Computed values

Compound; Symmetry; Method; Result
Pd14SnSb; P4/mmm; r2SCAN meta-GGA; "zz component of the Sn electric-field-gradient tensor in its principal axis system -3.63 ×10²¹ V/m²; electric field gradient asymmetry η at the tin nucleus 0.00; zz component of the Sb electric-field-gradient tensor in its principal axis system -4.72 ×10²¹ V/m²; electric field gradient asymmetry η at the antimony nucleus 0.00; Sb NQCC (absolute value) 62.0 MHz; highest pure quadrupole resonance frequency of antimony 18.6 MHz"
PbZnInBr5; C2/c; r²SCAN+rVV10; "zz component of the Pb electric-field-gradient tensor in its principal axis system -17.1 ×10²¹ V/m²; electric field gradient asymmetry η at the lead nucleus 0.13; zz component of the Zn electric-field-gradient tensor in its principal axis system -1.22 ×10²¹ V/m²; electric field gradient asymmetry η at the zinc nucleus 0.37; Zn NQCC (absolute value) 3.59 MHz; highest pure quadrupole resonance frequency of zinc 1.05 MHz"
KPtAgH6; P312; r2SCAN meta-GGA; "zz component of the K electric-field-gradient tensor in its principal axis system -1.06 ×10²¹ V/m²; electric field gradient asymmetry η at the potassium nucleus 0.00; K NQCC (absolute value) 1.55 MHz; highest pure quadrupole resonance frequency of potassium 0.776 MHz; zz component of the Ag electric-field-gradient tensor in its principal axis system 16.2 ×10²¹ V/m²; electric field gradient asymmetry η at the silver nucleus 0.00"
Pd6Au5Te; Immm; r2SCAN meta-GGA; "zz component of the Te electric-field-gradient tensor in its principal axis system -7.36 ×10²¹ V/m²; electric field gradient asymmetry η at the tellurium nucleus 0.77"